First-principles data

| crystal | space group | functional | result |
|---|---|---|---|
| TiMo7 | P2/m | AM05 | unit cell volume 122.8 Å³; number of atoms in the cell 8; volume per atom 15.35 Å³ |
| monoclinic Ca2HfZrSb2P2 | No. 10 | HSE06 | unit cell volume 197.6 Å³; number of formula units Z 1 |
| SnGe | Imm2 | GFN1-xTB (tight binding) | unit cell volume 568.1 Å³; number of formula units Z 10 |
| AlB2-type HfB2 | - | r2SCAN+rVV10 | unit cell volume 29.49 Å³; number of formula units Z 1 |
| monoclinic RbInTe | No. 11 | PET-MAD-S 1.6 (machine-learned potential) | unit cell volume (Z = 2) 235.6 Å³ |
| WAl | Pm-3m | r2SCAN+D3(BJ)-ATM | unit cell volume (Z = 1) 29.87 Å³; volume per atom 14.93 Å³ |
| RbTmMgTe3 | Cmcm | r2SCAN+rVV10 | unit cell volume 829.7 Å³; number of atoms in the cell 24; volume per atom 34.57 Å³ |
| tetragonal ordered Na0.5Li0.5I | No. 122 | r²SCAN | unit cell volume (16 atoms) 611.0 Å³ |